DFT results

| Formula | Case | Method | Transverse strain in the plane [%] |
|---|---|---|---|
| NbWTe4 | sheet, +0.5% in-plane uniaxial strain perpendicular to the shortest lattice vector | r2SCAN | -0.058 |